{"formula": "Ba2MnTeO6", "sg": "Fm-3m", "xc": "r2SCAN+U+rVV10", "net magnetization [μ_B/atom]": 0.00}
{"formula": "CsAuF6 (cesium hexafluoroaurate)", "sg": "F-43m", "xc": "r2SCAN", "net magnetization [μ_B/atom]": 0.00}